WSn<sub>2</sub>S<sub>4</sub>Se<sub>2</sub> (P3m1) by BEEF-vdW → unit-cell volume 222.4 Å³, number of atoms in the cell 9, volume per atom 24.71 Å³
AlBNP (Amm2) by r2SCAN+rVV10 → unit-cell volume 365.9 Å³, number of formula units Z 6, volume per atom 15.25 Å³
ZrAuAl (F-43m) by EAM (force field) → unit-cell volume 272.5 Å³, number of formula units Z 4
CuBC<sub>4</sub>N<sub>4</sub> (P-43m) by DFT (PBEsol) → unit-cell volume 154.8 Å³, number of atoms in the cell 10
GaSBr (Pmn2<sub>1</sub>) by BEEF-vdW → unit-cell volume 171.4 Å³, number of formula units Z 2
SrTiN<sub>2</sub> (I-42d) by r2SCANh → unit-cell volume 247.7 Å³, number of formula units Z 4
ZnWN2 (P63mc) by rev-vdW-DF2 → unit-cell volume 85.52 Å³, number of atoms in the cell 8
Ba<sub>3</sub>Nb<sub>2</sub>O<sub>2</sub>(PO<sub>4</sub>)<sub>4</sub> (P-1) by r2SCAN meta-GGA → unit-cell volume (27 atoms) 410.4 Å³
HfNbCrN<sub>3</sub> (P3m1) by MACE-MPA-0 (machine-learned potential) → unit-cell volume (Z = 1) 61.50 Å³
L21 MnCu<sub>2</sub>Al by r2SCAN meta-GGA → unit-cell volume 206.0 Å³, number of formula units Z 4
Sn<sub>2</sub>Ge<sub>5</sub>Si (Pmm2) by PET-OMat-S (machine-learned potential) → unit-cell volume 211.4 Å³, number of formula units Z 1, volume per atom 26.43 Å³
CuAu-ordered Ga2AsSb (P-4m2) by DFT (PBE) → unit-cell volume 107.4 Å³, number of formula units Z 1
Fr<sub>2</sub>EuBr<sub>4</sub> (I4/mmm) by r2SCAN+rVV10 → unit-cell volume 621.9 Å³, number of formula units Z 2
In<sub>2</sub>AlAs<sub>3</sub> (P6<sub>3</sub>mc) by r2SCAN meta-GGA → unit-cell volume (12 atoms) 318.3 Å³
Heusler Rh<sub>2</sub>CuSn (Fm-3m) by DFT (PBEsol) → unit-cell volume 231.9 Å³, number of formula units Z 4
GeS (R3m) by DFT-LDA → unit-cell volume (hexagonal axes, 6 atoms) 113.2 Å³
Mo13Se25 (R3) by r2SCAN meta-GGA → unit-cell volume (hexagonal axes) 2515 Å³, number of formula units Z 3
RhSn<sub>2</sub> (I4/mcm) by optB88-vdW → unit-cell volume 256.2 Å³, number of atoms in the cell 12
CrZn<sub>3</sub>P<sub>4</sub> (I-42m) by r2SCAN+rVV10 → unit-cell volume 307.5 Å³, number of formula units Z 2, volume per atom 19.22 Å³
SrCaZn2Si2 (P-3m1) by MACE-MPA-0 (machine-learned potential) → unit-cell volume 135.7 Å³, number of atoms in the cell 6
ZrPtPd<sub>4</sub> (F-43m) by DFT (PBEsol) → unit-cell volume (24 atoms) 380.1 Å³, volume per atom 15.84 Å³
ZnSc<sub>2</sub>GeN<sub>4</sub> (I-42m) by DFT (PBEsol) → unit-cell volume (Z = 2) 204.5 Å³
Zr<sub>7</sub>NbC<sub>4</sub> (R3m) by SevenNet-l3i5 (machine-learned potential) → unit-cell volume (hexagonal axes, 36 atoms) 631.4 Å³
CaTe<sub>2</sub>O<sub>5</sub> (P2<sub>1</sub>/c) by HSE06 hybrid DFT → unit-cell volume (Z = 4) 559.7 Å³
orthorhombic LaInO<sub>3</sub> by r2SCAN meta-GGA → unit-cell volume (20 atoms) 282.2 Å³
Mn<sub>2</sub>Fe<sub>4</sub>BP<sub>2</sub> (Amm2) by DFT (PBE) → unit-cell volume 192.8 Å³, number of atoms in the cell 18, volume per atom 10.71 Å³
NiAg (R-3m) by DFT (PBEsol) → unit-cell volume (hexagonal axes) 81.31 Å³, number of atoms in the cell 6, volume per atom 13.55 Å³
Hg<sub>7</sub>InS<sub>6</sub>Cl<sub>5</sub> (P-1) by r2SCAN+rVV10 → unit-cell volume (Z = 2) 954.2 Å³, volume per atom 25.11 Å³
Sn3PbS3Se (Cm) by AM05 → unit-cell volume 398.4 Å³, number of atoms in the cell 16, volume per atom 24.90 Å³
Hg4SSeTe2 (Pmm2) by PET-OMat-S (machine-learned potential) → unit-cell volume 210.0 Å³, number of formula units Z 1
Sr<sub>2</sub>AlNbO<sub>6</sub> (R-3m) by r2SCAN meta-GGA → unit-cell volume (hexagonal axes, Z = 6) 715.2 Å³
Nb<sub>6</sub>GaSn (Pm-3) by r2SCAN+rVV10 → unit-cell volume (Z = 1) 142.4 Å³